Simulation summary

Formula & Space group & Method & Result \\
\hline
silver tin fluoride (AgSnF5) & C2/c & r2SCAN meta-GGA & average net Bader charge per Ag atom 0.86 e; average net Bader charge per Sn atom 2.84 e; average net Bader charge per F atom -0.74 e \\
Ca5YSe6 & C2/m & r2SCAN+rVV10 & average net Bader charge per Ca atom 1.46 e; average net Bader charge per Y atom 1.87 e; average net Bader charge per Se atom -1.53 e \\
Rh5GaSn2 intermetallic & Pbam & r2SCAN meta-GGA & average net Bader charge per Rh atom -0.47 e; average net Bader charge per Ga atom 0.62 e; average net Bader charge per Sn atom 0.87 e \\
Sr3Ag2Sc2O5S2 & I4/mmm & r2SCAN meta-GGA & average net Bader charge per Ag atom 0.31 e; average net Bader charge per Sr atom 1.58 e; average net Bader charge per Sc atom 2.03 e; average net Bader charge per O atom -1.45 e; average net Bader charge per S atom -1.09 e \\
Cs3KCu2As2 & Pm & r2SCAN+rVV10 & average net Bader charge per Cs atom 0.67 e; average net Bader charge per K atom 0.76 e; average net Bader charge per Cu atom -0.12 e; average net Bader charge per As atom -1.26 e \\
C4H18B10N2 & C2/c & r2SCAN+rVV10 & average net Bader charge per C atom 0.53 e; average net Bader charge per H atom -0.36 e; average net Bader charge per B atom 0.76 e; average net Bader charge per N atom -1.60 e \\
SmIr2P2 & P4/nmm & r2SCAN meta-GGA & average net Bader charge per Sm atom 1.66 e; average net Bader charge per Ir atom -0.63 e; average net Bader charge per P atom -0.20 e \\
potassium strontium iodide (K2Sr3I8) & C2/m & r2SCAN+rVV10 & average net Bader charge per K atom 0.85 e; average net Bader charge per Sr atom 1.54 e; average net Bader charge per I atom -0.79 e \\
La2MgCu4Ga3 intermetallic & P-4m2 & r2SCAN meta-GGA & average net Bader charge per La atom 1.49 e; average net Bader charge per Mg atom 1.43 e; average net Bader charge per Cu atom -0.79 e; average net Bader charge per Ga atom -0.42 e \\
Ti12GaSn3 intermetallic & Pmmm & r2SCAN meta-GGA & average net Bader charge per Ti atom 0.60 e; average net Bader charge per Ga atom -1.75 e; average net Bader charge per Sn atom -1.81 e \\
cerium americium oxide (Ce6AmO12) & R-3 & r2SCAN+U & average net Bader charge per Ce atom 2.27 e; average net Bader charge per Am atom 2.15 e; average net Bader charge per O atom -1.32 e \\
AgP2O6 & Cmcm & r2SCAN meta-GGA & average net Bader charge per Ag atom 1.20 e; average net Bader charge per P atom 3.88 e; average net Bader charge per O atom -1.49 e \\